{"formula": "Se72As28 glass", "xc": "r²SCAN+rVV10", "remark": "a learned potential made the glass", "harmonic heat capacity (100 K) [J/(g K)]": 0.227, "harmonic heat capacity (150 K) [J/(g K)]": 0.268, "harmonic heat capacity (200 K) [J/(g K)]": 0.288, "harmonic heat capacity (250 K) [J/(g K)]": 0.299, "harmonic heat capacity (300 K) [J/(g K)]": 0.305, "harmonic heat capacity (400 K) [J/(g K)]": 0.312}
{"formula": "ZrNb", "sg": "P4/nmm", "xc": "DFT-r2SCAN", "states at the Fermi level per eV per atom of its element (Zr 4d)": 1.31, "states at the Fermi level per eV per atom of its element (Nb 4d)": 1.07}
{"formula": "tetragonal PtIrNi6", "sg": "P4/mmm, tetragonal", "xc": "DFT-r2SCAN", "states at Fermi level with spin-orbit coupling [per eV per atom]": 1.31, "cohesive energy with spin-orbit coupling [eV/atom]": 4.90}
{"formula": "tetragonal Mg5Y4Sr", "sg": "P4/mmm, tetragonal", "xc": "DFT-r2SCAN", "resistivity times mean free path along worst axis [×10⁻¹⁶ Ω m²]": 32.0, "spin polarisation of current [%]": 14}
{"formula": "tetragonal AlW4", "sg": "I4/m, tetragonal", "xc": "DFT-r2SCAN", "bulk modulus [GPa]": 268}
{"formula": "cubic SnCdAu", "sg": "F-43m, cubic", "xc": "DFT-r2SCAN", "phonon-limited resistivity at 300 K [μΩ cm]": 9}
{"formula": "Te51.2Ge27Se9.8Ga6Si6 glass", "xc": "a learned potential", "density [g/cm³]": 4.977, "number density [atoms/nm³]": 30.410, "mean coordination": 2.876}
{"formula": "monoclinic Ca4BaTe5", "sg": "C2/m, monoclinic", "case": "absolute temperature 300 K", "xc": "r²SCAN+rVV10", "frequency below which heat is carried (50%) [cm-1]": 41, "frequency below which heat is carried (90%) [cm-1]": 84}
{"formula": "monoclinic yttrium ultraphosphate (YP5O14)", "sg": "C2/c, monoclinic", "case": "absolute temperature 600 K", "xc": "DFT-r2SCAN", "lattice thermal conductivity within one 100 nm grain (a) [W/(m K)]": 1.3, "lattice thermal conductivity within one 100 nm grain (b) [W/(m K)]": 1.3, "lattice thermal conductivity within one 100 nm grain (c) [W/(m K)]": 1.1}
{"formula": "rhombohedral MoV8Hf3", "sg": "R3m, rhombohedral", "xc": "DFT-r2SCAN", "site moments (Mo) [μB]": -0.05}
{"formula": "hexagonal Sn3RhLa3Ge2", "sg": "P-62m, hexagonal", "xc": "DFT-r2SCAN", "plasma frequency [eV]": 2.91, "rms Fermi velocity [×10⁵ m/s]": 3.21, "resistivity times mean free path [×10⁻¹⁶ Ω m²]": 22.2, "lowest plasma frequency [eV]": 2.06, "highest plasma frequency [eV]": 3.26, "resistivity times mean free path along best axis [×10⁻¹⁶ Ω m²]": 19.4}
{"formula": "Ti6C3O2N", "sg": "C2/m", "xc": "DFT-r2SCAN", "width of hyperbolic range [eV]": 0.00, "mean interband ε2 from 800 to 2500 nm": 33}
{"formula": "tetragonal thulium oxide iodide (TmOI)", "sg": "P4/nmm, tetragonal", "case": "O(i) center", "xc": "r²SCAN+rVV10 with HSE06 band edges", "remark": "further charges may be stable", "zero phonon line (electron capture at charge -1) [eV]": 1.37, "relaxation energy (electron capture at charge -1) [eV]": 1.03, "mean phonon energy (electron capture at charge -1) [meV]": 44, "classical barrier to nonradiative capture (electron capture at charge -1) [eV]": 0.03}
{"formula": "orthorhombic perovskite TmLaO3", "xc": "DD-r²SCANH", "remark": "4f levels left out", "excess of the least direct gap over the band gap by DD-r2SCANH [eV]": 0.00}
{"formula": "hexagonal Be4MoC3", "sg": "P6_3/mmc, hexagonal", "case": "temperature: 300", "xc": "Boltzmann equation in r²SCAN", "mean lattice thermal conductivity in r2SCAN at 300 K [W/(m K)]": 50.0, "lattice thermal conductivity in its worst direction at 300 K by the Boltzmann equation in r2SCAN [W/(m K)]": 24.70, "ratio of the best direction's lattice thermal conductivity to the worst's at 300 K by the Boltzmann equation in r2SCAN": 2.54, "mean width of the phonons, as a share of their frequency, at 300 K by the Boltzmann equation in r2SCAN [%]": 0.30, "share of the lattice thermal conductivity that is tunnelling between modes at 300 K by the Boltzmann equation in r2SCAN [%]": 0.00}
{"formula": "orthorhombic IrNiFeTi", "sg": "Pmmm, orthorhombic", "xc": "DFT-r2SCAN", "field gradient Vzz (Ni) [×10²¹ V/m²]": 1.96, "field gradient's asymmetry (Ni)": 0.04, "quadrupole coupling size (Ni) [MHz]": 7.69, "highest NQR line (Ni) [MHz]": 3.85}
{"formula": "monoclinic CuAlS2O8", "sg": "C2/m, monoclinic", "xc": "r²SCAN shifted to the HSE06 gap", "refractive index at 589 nm (along b)": 1.61, "refractive index at 589 nm (at 7° from a)": 1.61, "refractive index at 589 nm (nearly perpendicular to the ab plane)": 1.63}
{"formula": "monoclinic MnCe2Tl3Se6", "sg": "C2/m, monoclinic", "xc": "r²SCAN+rVV10", "largest spin moment within a sphere [μB]": 4.45}
{"formula": "monoclinic NpPm2Rb2S6", "sg": "C2/m, monoclinic", "case": "Mössbauer signal from 237Np nuclei", "xc": "r²SCAN+rVV10", "isomer shift against NpAl2 (Np) [mm/s]": -4}
{"formula": "rhombohedral HfCr3Cu2Se8", "sg": "R-3m, rhombohedral", "case": "absolute temperature 300 K", "xc": "DFT-r2SCAN", "cubic forces at classical thermal displacements percent of harmonic": 20, "four phonon percent of heat carrying phonons scattering": 9, "tunnelling percent of conductivity": 3}
{"formula": "monoclinic Ir5Co", "sg": "C2/m, monoclinic", "xc": "DFT-r2SCAN", "largest spin moment within a sphere [μB]": 2.00}
{"formula": "FeTi3S6", "sg": "P-31c", "case": "(0001) surface, ending in half a plane of Ti over 3 S", "xc": "DFT-r2SCAN", "work function [eV]": 4.0}
{"formula": "monoclinic Ni2Y8S", "sg": "C2/m, monoclinic", "xc": "DFT-r2SCAN", "remark": "metallic, and in good metals electrons carry most of the heat", "bulk over shear modulus": 1.94, "longitudinal sound speed [km/s]": 4.26, "transverse sound speed [km/s]": 2.35, "mean sound speed [km/s]": 2.62, "Debye temperature [K]": 260, "minimum lattice thermal conductivity [W/(m K)]": 0.55}
{"formula": "rhombohedral Cs4GeSb2Cl12", "sg": "R-3m, rhombohedral", "xc": "r²SCAN+rVV10", "volume [Å³/atom]": 31}